Computed values

When Bi2GeTe4 (#166) is calculated with AMSET without the carriers' screening of phonons (r2SCAN's bands fitted to HSE06's, with spin-orbit coupling), the Seebeck coefficient calculated with AMSET at 600 K and a hole concentration of 10¹⁹ cm⁻³ is 199 uV/K, the 1/τ_POP (holes, pure crystal, 600 K) is 91.7 per ps, the ratio of POP to total scattering rate for holes in the pristine crystal at T = 600 K is 86 % and the AMSET-predicted p-type electrical conductivity at a carrier density of 10¹⁹ cm⁻³ and T = 600 K is 187 S/cm.